Simulation summary

Compound; Symmetry; Theory; Result
NiNbP2; Pnma; r2SCAN; "L* 75; color coordinate a* 0.00; b* value 3; C*ab 3"
ZnVCe2As2O2; P-4m2; r2SCAN; "mean atoms-in-molecules (AIM) basin volume for Ce 18.7 Å3; mean atoms-in-molecules (AIM) basin volume for V 13.0 Å3; mean atoms-in-molecules (AIM) basin volume for Zn 14.5 Å3; mean atoms-in-molecules (AIM) basin volume for As 27.7 Å3; mean atoms-in-molecules (AIM) basin volume for O 12.6 Å3"
C12H16Br2; P2_1/c; r²SCAN+rVV10; CBM effective mass 0.83 m_e
CuMg2GaSe4; I-42m; r2SCAN; "ordinary index of refraction no (E ⊥ c) 2.513; refractive index for polarisation parallel to the c-axis 2.405"
InPt4Sc3; Pmma; r2SCAN; "hyperbolic window width 0.00 eV; ⟨ε2^inter⟩ (800–2500 nm) 34"
OsRbF8; P4/nmm; r2SCAN; mh* along c 47 m_e
CuCoMg4La2; Amm2; r2SCAN; "normalized volume derivative of the magnetic moment, (V/M)(dM/dV) 3.85; bulk modulus (K) 46.2 GPa"
BaAgS2O8; C2/m; r2SCAN; "Vzz(Ag) -14.6 ×10²¹ V/m²; (Vxx − Vyy)/Vzz at the Ag site 0.23; Vzz(Ba) -13.3 ×10²¹ V/m²; (Vxx − Vyy)/Vzz at the Ba site 0.11; magnitude of the Ba quadrupole coupling constant 76.0 MHz; frequency of the uppermost Ba NQR line 38.1 MHz"